## SrCa4O5 in No. 12, Ca_Sr center, under the most favorable growth conditions for the defect
r²SCAN with HSE06 band edges results
remark: Its formation energy is below zero at every Fermi level, so either the crystal takes up this defect in bulk, or a competing phase that would limit it isn't listed
formation energy (charge 0, Fermi level at VBM): -0.13 eV